First-principles data

| crystal | symmetry | case | method | remark | 0–0 transition energy for hole capture starting from charge state -1 [eV] | Franck-Condon shift d_FC for capture of a hole by a center of charge -1 [eV] | emission maximum assuming radiative hole capture by a center of charge -1 [eV] | emission linewidth at 300 K for hole capture by the -1 charge state [eV] |
|---|---|---|---|---|---|---|---|---|
| Cu3GaAl2Se6 | C2, no. 5 | point defect Si(Al), site 2a at 0 0.5 0 | r²SCAN with HSE06 band edges | further charges may be stable | 1.66 | 0.61 | 1.05 | 0.42 |